Simulation summary

At the r2SCAN meta-GGA level, La2Ir3AgSb4 (lanthanum iridium silver antimonide) in P-4m2 shows a unit cell volume (Z = 1) of 225.5 Å³.
According to GGA-PBEsol, Ba3SrCaO5 (barium strontium calcium oxide) in Cm has a unit-cell volume of 370.5 Å³ and a number of atoms in the cell of 20.
According to r2SCAN meta-GGA, PbGe4 in R3m has a unit cell volume (hexagonal axes, 30 atoms) of 790.8 Å³.
At the PET-OMAD-S (machine-learned potential) level, Sc4SiGe3 in Cm shows a cell volume of 293.0 Å³ and a number of atoms in the cell of 16.
At the r2SCAN meta-GGA level, MoRuCuAl6 in I4mm shows a unit cell volume (Z = 2) of 304.7 Å³.
According to HSE06 hybrid DFT, CrFe4Pt in F-43m has a cell volume of 330.5 Å³ and a number of formula units Z of 4.
According to r2SCAN meta-GGA, K3ScCl6 in Fm-3m has a conventional cell volume (Z = 4) of 1252 Å³.
According to r2SCAN meta-GGA, hieratite (potassium fluorosilicate) has a unit cell volume (Z = 4) of 518.4 Å³ and a volume per atom of 14.40 Å³.
According to r2SCAN+rVV10, Bi5Sb3S12 in R3 has a unit-cell volume (hexagonal axes, Z = 3) of 1730 Å³ and a volume per atom of 28.83 Å³.
At the PET-OMat-S (machine-learned potential) level, the Ti-Nb-Ru compound Ti3NbRu in R3m shows a cell volume V (hexagonal axes, 15 atoms) of 244.3 Å³.
According to r2SCAN meta-GGA, TlLaI (thallium lanthanum iodide) in R-3m has a cell volume V (hexagonal axes, Z = 6) of 695.9 Å³.
At the PET-MAD-S 1.6 (machine-learned potential) level, Sc3InGa4N8 (scandium indium gallium nitride) in P1 shows a volume of the unit cell of 207.6 Å³ and a number of atoms in the cell of 16.
At the r2SCAN meta-GGA level, WNb3 in R-3m shows a unit cell volume (hexagonal axes) of 207.9 Å³, a number of formula units Z of 3 and a volume per atom of 17.33 Å³.
At the GAM level, Pb3S2Se in C2/c shows a volume of the conventional unit cell (24 atoms) of 719.2 Å³.
According to r2SCAN+rVV10, TlAuS2 in P21/c has a unit cell volume (Z = 4) of 390.6 Å³.
At the GGA-PBEsol level, Ti4FeZn in P4/mmm shows a volume of the unit cell (Z = 1) of 88.09 Å³.
According to r2SCAN meta-GGA, the Ra-Sc-Rh compound Ra2ScRh3 in Immm has a cell volume of 335.9 Å³ and a number of atoms in the cell of 12.
At the r2SCAN meta-GGA level, LaGaSe2 (lanthanum gallium selenide) in R-3m shows a unit-cell volume (hexagonal axes, 12 atoms) of 355.8 Å³.
According to r2SCAN meta-GGA, the Ca-Cu-Al compound Ca3Cu2Al7 in R-3m has a conventional cell volume (hexagonal axes) of 685.8 Å³ and a number of atoms in the cell of 36.
At the GGA-PBE level, SrTiO3 (STO) in R3m shows a unit cell volume (hexagonal axes) of 185.1 Å³ and a number of formula units Z of 3.
At the r2SCAN+rVV10 level, Cs2OsBr6 (cesium osmium bromide) in Fm-3m shows a conventional cell volume of 1184 Å³, a number of atoms in the cell of 36 and a volume per atom of 32.89 Å³.
At the GGA-PBE level, CrO(OH) in Pmn21 shows a unit cell volume of 63.36 Å³ and a number of atoms in the cell of 8.
At the r2SCAN meta-GGA level, Al6AsN5 in P31m shows a volume of the unit cell (Z = 1) of 142.8 Å³.
According to r2SCAN meta-GGA, Ta5Sb4 (tantalum antimonide) in I4/m has a cell volume of 379.3 Å³ and a number of formula units Z of 2.